compound, functional, normal stiffness [GPa/nm], shear stiffness [GPa/nm], gap between the layers' outermost nuclei [Å]
two-layer Ti5P2Te4, r²SCAN+rVV10, 40.3, 13.4, 3.428